We ran r2SCAN+rVV10 on orthorhombic CaCl2 in No. 58 and found that its shortest Ca–Cl bond length is 2.73 Å.

We ran r2SCAN meta-GGA on Sc2HfNbN4 in No. 10 and found that its shortest Hf–N bond length is 2.22 Å, its shortest Nb–N bond length is 2.23 Å and its shortest Sc–N bond length is 2.24 Å.

When LaRu6Ge3Si in No. 187 is calculated with r2SCAN meta-GGA, the shortest Ru–Si bond length is 2.48 Å, the shortest Ru–Ge bond length is 2.51 Å and the shortest La–Ge bond length is 3.12 Å.

We ran r2SCAN meta-GGA on Sc4MgZnAl2 in No. 166 and found that its shortest Sc–Zn bond length is 2.83 Å, its shortest Sc–Al bond length is 2.89 Å and its shortest Sc–Mg bond length is 3.00 Å.